Compound; Symmetry; Functional; Energy above hull (E_hull) [meV atom⁻¹]; Cohesive energy [eV atom⁻¹]; Electronic density of states at the Fermi level N(EF) [per eV per atom]; Bare Sommerfeld coefficient [mJ/(mol K²)]; ρ_calc [g/cc]; Formation enthalpy with spin-orbit coupling [eV atom⁻¹]
CaTiSb2; R-3m; r2SCAN+rVV10; 48; 3.99; 0.29; 2.76; 5.30; -0.809
Mn3SbTe3; P63/m; r2SCAN+rVV10; 127; 3.32; 0.34; 5.53; 5.91; -0.356